Crystal	Symmetry	Case	Theory	Result
Sr6Zn2N	P21/c, No. 14	(001) face, outermost layer half a layer of Zn, subsurface Sr	r²SCAN	surface relaxation Δz of the outer Zn atoms (relative to the slab center, outward positive) -0.88 Å
YMg2Ni9	R-3m	(0001) surface, ending in half a plane of Ni over Mg	r²SCAN	surface relaxation Δz of the outer Ni atoms (relative to the slab center, outward positive) -0.09 Å
CaCo2As2	I4/mmm	(001) surface, ending in half a plane of Ca over As	r²SCAN	surface relaxation Δz of the outer Ca atoms (relative to the slab center, outward positive) -0.35 Å
Na2CdCl4	Pbam	(111) surface, ending in Cl over Cl and Na	r²SCAN	surface relaxation Δz of the outer Cl atoms (relative to the slab center, outward positive) 0.05 Å
AuAlTe2	Ibam, No. 72	(010) face, outermost layer Te, subsurface AuAl	r2SCAN+rVV10	surface relaxation Δz of the outer Te atoms (relative to the slab center, outward positive) 0.03 Å
Rh2CrSn	I4/mmm, No. 139	(001) face, outermost layer half a layer of CrSn, subsurface 2 Rh	r²SCAN	surface relaxation Δz of the outer Sn atoms (relative to the slab center, outward positive) -0.24 Å; surface relaxation Δz of the outer Cr atoms (relative to the slab center, outward positive) -0.27 Å
Zr2Cr3Mn	C2/m, No. 12	(001) face, outermost layer half a layer of Mn, subsurface Zr	r²SCAN	surface relaxation Δz of the outer Mn atoms (relative to the slab center, outward positive) -0.03 Å
SbF5	C2/c, No. 15	(100) face, outermost layer F, subsurface F and SbF	r2SCAN+rVV10	surface relaxation Δz of the outer F atoms (relative to the slab center, outward positive) 0.00 Å
Sc4Te4Se	C2/m, No. 12	(101) face, outermost layer Sc4Te4Se, subsurface Sc4Te4Se	r2SCAN+rVV10	surface relaxation Δz of the outer Se atoms (relative to the slab center, outward positive) 0.04 Å
marcasite-type RuSb2	Pnnm	(010) surface, ending in Sb over Ru	r²SCAN	surface relaxation Δz of the outer Sb atoms (relative to the slab center, outward positive) 0.06 Å
Sr2CoRhO5	Cmc21, No. 36	(010) face, outermost layer half a layer of O, subsurface Co	r2SCAN+U	surface relaxation Δz of the outer O atoms (relative to the slab center, outward positive) -0.11 Å
YCr4C4	I4/m, No. 87	(110) face, outermost layer half a layer of Y, subsurface C	r²SCAN	surface relaxation Δz of the outer Y atoms (relative to the slab center, outward positive) -0.25 Å
Tl2Hg3S4	C2/c, No. 15	(001) face, outermost layer Tl, subsurface S	r2SCAN+rVV10	surface relaxation Δz of the outer Tl atoms (relative to the slab center, outward positive) -0.03 Å
Na6CoSe4	P63mc, No. 186	(11-20) face, outermost layer Na (out of NaSe), subsurface Se (out of NaSe) and Na	r²SCAN	surface relaxation Δz of the outer Na atoms (relative to the slab center, outward positive) -0.11 Å
Fe3C-type Pt3Si	-	(011) face, outermost layer Pt, subsurface PtSi	r²SCAN	surface relaxation Δz of the outer Pt atoms (relative to the slab center, outward positive) -0.14 Å
SrAgGa6	P4/mmm, No. 123	(001) face, outermost layer half a layer of Sr, subsurface Ga	r²SCAN	surface relaxation Δz of the outer Sr atoms (relative to the slab center, outward positive) -0.17 Å